First-principles data

Bi1 Cl6 Cs3 (C2/c, no. 15) | r2SCAN+rVV10 shifted to the HSE06 gap | refractive index in the long-wavelength limit 1.79 | clamped-ion dielectric permittivity ε(∞) 3.20 | n at 589 nm 1.83 | Δn(λ → ∞) 0.014 | birefringence value (Δn) at λ = 589 nm 0.015 | Abbe coefficient 26 [measured: refractive index 1.734 (at 589 nm, least principal value)]
ordered Zr0.5Ti0.5S2 (P2/m, no. 10) | r2SCAN+rVV10 shifted to the HSE06 gap | refractive index in the long-wavelength limit 3.24 | clamped-ion dielectric permittivity ε(∞) 10.5 | n at 589 nm 4.07 | Δn(λ → ∞) 0.570 | birefringence value (Δn) at λ = 589 nm 0.637 | absorption threshold for vertical transitions at α = 1 μm⁻¹ 1.39 eV